Crystal	Space group	Theory	Result
tetragonal MgB$_2$SiN$_4$	I$\bar{4}$2m, #121	r2SCAN+D3(BJ)-ATM	lowest ω$_{opt}$(Γ) (< 0 if imaginary) 389.5 cm⁻¹; ε$_∞$ (isotropic average) 4.594; orientationally averaged refractive index in the long-wavelength limit 2.143; optical birefringence (extraordinary minus ordinary) 0.024
tetragonal La$_2$H$_5$	I4$_1$/amd, #141	r2SCAN	V$_{zz}$(La) 3.35 ×10²¹ V/m²; η of the EFG at La 0.49; La quadrupolar coupling magnitude 16.7 MHz; position of the highest-frequency peak in the lanthanum NQR spectrum 3.48 MHz